{"formula": "geikielite (TiMgO3)", "sg": "R-3", "case": "+3% biaxial strain in the (11-20) plane, other dimensions held", "measured": "unstrained TiMgO3 (R-3): band gap 3.7 eV (298 K)", "xc": "HISS", "calculated Eg (direct) [eV]": 5.938}
{"formula": "AlB2", "sg": "P6/mmm", "case": "at 600 K", "xc": "DFT (r2SCAN)", "median MFP of heat-carrying phonons [nm]": 5.0, "median group velocity vg of the heat carriers [km/s]": 8.1, "κ-weighted median phonon relaxation time [ps]": 0.65}